DFT results

r2SCAN+rVV10 run on NaAg [Fd-3m] finished: formation energy per atom = 0.04 eV per atom
r²SCAN run on Ca4PdCd3 [P4/mmm] finished: formation energy per atom = -0.43 eV per atom
r²SCAN run on Nb2RuH [#140] finished: formation energy per atom = -0.20 eV per atom
r²SCAN run on In2SbO5 [#63] finished: formation energy per atom = -1.58 eV per atom